Calculated properties

Q: What does r2SCAN+SOC give for negative charge carriers (e⁻) in trigonal cadmium hexacyanoruthenate(II) [P-31m, no. 162]?
A: The max. power factor/τ (Seebeck magnitude ≥ 100 μV/K, T = 300 K) is 3.5 ×10¹⁰ W/(m K² s).

Task: estimate the HSE06+SOC result for negative charge carriers (e⁻) in monoclinic Pb3TiO5 [P2_1, no. 4].
Answer: peak relaxation-time-normalized power factor at 300 K 12 ×10¹⁰ W/(m K² s), peak relaxation-time-normalized power factor at 600 K 24 ×10¹⁰ W/(m K² s) and peak relaxation-time-normalized power factor at 900 K 30 ×10¹⁰ W/(m K² s)